Calculated properties

monoclinic Ag2AuZn8 in C2/m, No. 12 by r2SCAN => unit cell volume 354.9 Å³, number of formula units Z 2